DFT results

V5NbC2N4 (Amm2, orthorhombic), in the Ta5NbC2N4 lattice by r²SCAN → electron-phonon coupling constant λ 0.609, electrons' mean free path at 300 K 2.706 nm
TaTiGe (Fmmm, orthorhombic) by r²SCAN → electron-phonon coupling constant λ 0.369, electrons' mean free path at 300 K 4.506 nm